First-principles data

## Li3SrMnN3 (10-11) (#148), top layer Li, then N
DFT (r2SCAN) results
local moment on the manganese atoms nearest the surface: 1.69 Bohr magnetons